Calculated properties

formula	symmetry	case	theory	remark	result
Sn$_3$AsO$_4$F$_3$	R3	-	r2SCAN	-	B/G 1.29; longitudinal sound velocity v$_L$ 2.61 km s⁻¹; shear sound velocity 1.61 km s⁻¹; average sound velocity 1.78 km s⁻¹; Debye temperature 200 K; κ$_{min}$ 0.47 W/m·K
LuLa$_2$O$_3$	P$\bar{3}$m1	-	r2SCAN	-	density of states within about 0.2 eV of the Fermi energy 0.462 states/eV per atom
CuAu-I ordered InGaAs2	P-4m2	Si on Ga's site next to Te on As's site, an ordered alloy	HSE06	shallow levels aren't counted	sole stable charge state q 2 e
LaPt2Zn2	I4/mmm	-	r2SCAN	-	rigidity modulus 21.5 GPa; modulus of elasticity 60.8 GPa; Poisson's coefficient ν 0.41; density 11.3 g/cm3; bulk modulus 115 GPa; universal elastic anisotropy index 0.31
Y5CuTe4	I4/m	-	r2SCAN+rVV10	-	rigidity modulus 35.9 GPa; modulus of elasticity 90.1 GPa; Poisson's coefficient ν 0.26; density 6.03 g/cm3; bulk modulus 61.5 GPa; universal elastic anisotropy index 1.0
Mg14ZnAl	P-6m2	-	r2SCAN	-	rigidity modulus 23.1 GPa; modulus of elasticity 58.9 GPa; Poisson's coefficient ν 0.27; density 2.10 g/cm3; bulk modulus 43.0 GPa; universal elastic anisotropy index 0.10
Cu$_2$CaGeSi	I4mm	-	r2SCAN	-	bulk modulus 94 GPa
Mg$_2$SrN$_2$	P$\bar{3}$m1	C$_\text{N}$ center, in the growth that favours it most	r2SCAN with HSE06 band edges	-	formation energy E$_f$ of the defect with charge +3 for a Fermi level at the top of the valence band 1.92 eV; formation energy E$_f$ of the defect with charge +2 for a Fermi level at the top of the valence band 1.92 eV; formation energy E$_f$ of the defect with charge 0 for a Fermi level at the top of the valence band 2.89 eV; formation energy E$_f$ of the defect with charge -1 for a Fermi level at the top of the valence band 4.35 eV